## P4/mmm NbRu(111) on P4/nmm PbClF(001), fit 2
r2SCAN+rVV10 results
remark: this method failed a lab check: work of separation
interfacial work of separation: 1.32 J m⁻²